First-principles data

Lu3GeS2 in P-3m1; SG4; unit cell volume (6 atoms) 121.4 Å³
Be₅Ge₂Si₃N₁₀ in C222; r2SCAN; unit-cell volume 345.6 Å³; number of formula units Z 2; volume per atom 8.640 Å³
ordered W₀.₅Mo₀.₅ in Cmmm; LDA; conventional cell volume 61.20 Å³; number of atoms in the cell 4; volume per atom 15.30 Å³
SnAl₂MgO₆ in P3̄m1; PET-OMat-S+D3(BJ) (machine-learned potential); unit-cell volume (Z = 1) 116.0 Å³